First-principles data

crystal; space group; system; functional; result
SrRu2Al2B; P4/mmm; -; r²SCAN; "mean net atomic charge of Sr from Bader analysis 1.34 e; mean net atomic charge of Ru from Bader analysis -1.54 e; mean net atomic charge of Al from Bader analysis 1.04 e; mean net atomic charge of B from Bader analysis -0.35 e"
YTiNb; P21/m; -; r²SCAN; ΔEf 0.07 eV/atom
GaO; P41212, No. 92; substitutional Cl on the O site, at the defect's most favorable μ limit; r2SCAN with HSE06 band edges; "formation energy in the +1 charge state with the Fermi level at the valence band maximum -1.17 eV; formation energy in the 0 charge state with the Fermi level at the valence band maximum 2.29 eV; formation energy in the -1 charge state with the Fermi level at the valence band maximum 4.98 eV"
ZrTiTaVN2; Pmm2, No. 25; periodic 1/1 multilayer; PET-OMat-S (machine-learned potential); ΔEf -1.15 eV/atom